Simulation summary

At the DFT (PBEsol) level, Lu2RhNi3 [R-3m] (remark: without LO-TO splitting) shows a highest optical phonon frequency at Γ of 296 1/cm.
At the r²SCAN+U level, InTiMoO6 [P42nm] shows an ab-plane effective electron mass of 2.5 m_e and a conduction-band effective mass along c of 5.7 m_e.
According to r²SCAN+rVV10, Ta2NO7 [Pm, #6] has a magnetic moment per atom of 0.00 μ_B/atom.
According to r2SCAN meta-GGA, Nd5O4(TeO3)2Cl3 [C2/m, #12] has an optical dielectric constant of 3.80, an ionic part of the relative permittivity of 13.8, a refraction index of 1.95, an optical birefringence of 0.112, a below-gap reflectance of 0.103 and an electronic polarizability of 42.5 Å³ per formula unit.
At the r²SCAN+rVV10 level, melt-quenched amorphous In0.46Sn0.24Zn0.2Ga0.1Ox (remark: a learned potential made the glass; this method failed its lab check; its conductivities tend to be low) shows an Allen-Feldman thermal conductivity at 600 K of 0.872 W/m·K.
At the r²SCAN+U level, AlMoO3 [P21/m, #11] (absolute temperature 300 K) shows a median phonon mean free path for heat conduction of 110 nm, a κ-weighted median phonon speed of 3.6 km s⁻¹ and a median relaxation time τ of the heat carriers of 30 ps.
At the HSE06 hybrid DFT level, a Mg–La defect pair (Mg_Hf–La_Hf) in ordered Hf0.5Zr0.5O2 [Pc, #7] (alloy with ordered site occupancy) shows a complex binding energy for La_Hf^- + Mg_Hf^2- ⇌ (La_Hf-Mg_Hf)^3- (energy cost of separating the pair) of -0.16 eV.
At the HSE06 hybrid DFT level, Sc in place of Ti at the interface of TiSi(101) on Si(001) (1.69×10¹⁴ per cm²) (remark: an idealized interface; the same calculation in r2SCAN failed its lab check) shows a ΔE_seg (TiSi bulk → interface) of -0.15 eV and a dopant-induced shift of the electron Schottky barrier of -0.01 eV.